- KRb₂At₃ (P-3m1, no. 164): DFT-HSE06 unit-cell volume 319.7 Å³, number of formula units Z 1
- SnAl₇Ag₈Te₁₆ (I-4, no. 82): HSEsol unit-cell volume 1944 Å³, number of atoms in the cell 64
- Li₃SbS₄ (P-43m, no. 215): r²SCAN+SOC unit-cell volume 173.2 Å³, number of atoms in the cell 8, volume per atom 21.65 Å³
- FeSi-type CrGe: rSCAN (remark: doubtful) unit-cell volume 111.0 Å³, number of formula units Z 4, volume per atom 13.88 Å³
- ordered Mg₀.₈Zn₀.₂O (Immm, no. 71): rigid-ion Morse (force field) unit-cell volume 188.6 Å³, number of atoms in the cell 20
- SnFe₂Si (Immm, no. 71): DFT-HSE06 unit-cell volume 98.50 Å³, number of formula units Z 2
- Cu₂Sr₃BaSi₄O₁₄ (Cm, no. 8): r²SCAN0 unit-cell volume 673.1 Å³, number of formula units Z 2
- Li2IrSn (F-43m): DFT-r2SCAN unit-cell volume 242.6 Å³, number of atoms in the cell 16
- rutile MnF₂: SCAN unit-cell volume 77.28 Å³, number of formula units Z 2
- CaSrHf2O6 (Pmm2): MACE-MPA-0 (machine-learned potential) unit-cell volume 141.9 Å³, number of formula units Z 1, volume per atom 14.19 Å³
- Ga₂Pd₂Li (P-3m1, no. 164): DFT-PBE unit-cell volume 81.50 Å³, number of formula units Z 1
- CoZr₅ (Cmmm, no. 65): DFT-HSE06 unit-cell volume (Z = 2) 249.3 Å³, volume per atom 20.78 Å³
- cubic perovskite NiKF₃: r²SCAN+D3 unit-cell volume (5 atoms) 63.15 Å³, volume per atom 12.63 Å³
- Hf₂LiAsS₃ (P2₁/m, no. 11): DFT-r2SCAN unit-cell volume 301.7 Å³, number of formula units Z 2
- beta-cristobalite SiO₂ (I-42d, no. 122): Vashishta (force field) unit-cell volume 174.0 Å³, number of atoms in the cell 12, volume per atom 14.50 Å³
- FeCuBaS₃ (C222₁, no. 20): DFT-r2SCAN unit-cell volume (Z = 4) 532.3 Å³, volume per atom 22.18 Å³
- K2CaHgBr6 (R3): r²SCAN+rVV10 unit-cell volume (hexagonal axes, Z = 3) 990.0 Å³
- Cd₃Mg₂SeS₄ (Cm, no. 8): DFT (LDA) unit-cell volume 476.3 Å³, number of formula units Z 2
- Ta5Cr (P4/mmm): PET-OMat-S (machine-learned potential) unit-cell volume 103.0 Å³, number of atoms in the cell 6
- Ni₆FeMn (P4/mmm, no. 123): SevenNet-0 (machine-learned potential) unit-cell volume 89.11 Å³, number of atoms in the cell 8
- FeTi₃B₇ (Cmcm, no. 63): DFT-r2SCAN unit-cell volume (44 atoms) 376.2 Å³
- alpha-Sn₄Ir: PET-OMat-S (machine-learned potential) unit-cell volume (Z = 3) 359.9 Å³, volume per atom 23.99 Å³
- BaCo₂P₂O₈ (R-3, no. 148): r²SCAN+U unit-cell volume (hexagonal axes) 475.8 Å³, number of formula units Z 3
- TiSi₂P₂SeS (Pnma, no. 62): DFT-r2SCAN unit-cell volume (Z = 4) 599.5 Å³
- Hg2Cd3SSe4 (Imm2): Stillinger-Weber (force field) unit-cell volume 545.4 Å³, number of formula units Z 2
- Al₂In₃PAs₄ (R3m, no. 160): DFT-HSE06 unit-cell volume (hexagonal axes) 768.9 Å³, number of formula units Z 3
- CdTl₂GeSe₄ (I-42m, no. 121): r²SCAN+rVV10+SOC unit-cell volume (Z = 2) 428.8 Å³, volume per atom 26.80 Å³
- full-Heusler SnNi₂Hf: DFT-HSE06 unit-cell volume 241.8 Å³, number of formula units Z 4, volume per atom 15.11 Å³
- BiCdMgLi₂Sb (Pmm2, no. 25): DFT (LDA) unit-cell volume (6 atoms) 145.5 Å³
- Cu₃La₃Sb₄ (I-43d, no. 220): DFT-r2SCAN unit-cell volume 966.8 Å³, number of atoms in the cell 40, volume per atom 24.17 Å³
- LiBF4 (P63): r²SCAN+rVV10 unit-cell volume 177.7 Å³, number of atoms in the cell 12
- NaZnBr3 (R-3): DFT-r2SCAN unit-cell volume (hexagonal axes, 30 atoms) 791.1 Å³